DFT results

| Compound | Space group | Functional | Result |
|---|---|---|---|
| Ba9Sc2Hf6O23F2 | I4/mmm, tetragonal | r²SCAN | volume of the unit cell 1257 Å³; number of formula units Z 2 |
| PtZnIn | F-43m, cubic | r²SCAN | unit cell volume 235.2 Å³; number of atoms in the cell 12; volume per atom 19.60 Å³ |
| Ba6PtGeBi | P-6, hexagonal | r²SCAN | conventional cell volume (Z = 1) 350.5 Å³ |
| NbNi2B2 | C2/m, monoclinic | r²SCAN | unit cell volume (20 atoms) 199.4 Å³ |
| Rb2LiYBr6 elpasolite | - | r²SCAN | conventional cell volume 1320 Å³; number of formula units Z 4 |
| Ga3InP3Sb | Pmm2, orthorhombic | GFN1-xTB (tight binding) | unit cell volume (8 atoms) 196.8 Å³ |
| La3Au2Sb3 | P63/mmc, hexagonal | r²SCAN+rVV10 | unit cell volume 458.2 Å³; number of atoms in the cell 16 |
| Ag4HgGe2S7 | Cc, monoclinic | r²SCANh | volume of the unit cell 1270 Å³; number of formula units Z 4 |
| Sc2MoN | Pmm2 | r²SCAN | unit cell volume 1232 Å³; number of atoms in the cell 80 |
| Ag2RuNbO6 | R3, rhombohedral | r²SCAN | volume of the conventional unit cell (hexagonal axes, Z = 3) 391.8 Å³; volume per atom 13.06 Å³ |
| La3Au2 | I4/mmm, tetragonal | OFR2 | unit cell volume (10 atoms) 276.2 Å³; volume per atom 27.62 Å³ |
| Ba2Sr4C9 | C2/m, monoclinic | r²SCAN | volume of the unit cell (60 atoms) 1104 Å³ |
| Y3GeN2 | P63/mmc, hexagonal | r²SCAN | conventional cell volume (12 atoms) 211.9 Å³ |
| Zn3GeO4 | R3m, rhombohedral | rev-vdW-DF2 | volume of the conventional unit cell (hexagonal axes) 301.7 Å³; number of atoms in the cell 24 |
| K2HgF4 | I4/mmm, tetragonal | GGA-PBEsol | unit cell volume (Z = 2) 273.5 Å³ |
| Pt5In | C2/m, monoclinic | PET-MAD-S 1.6 (machine-learned potential) | unit cell volume (Z = 2) 191.7 Å³ |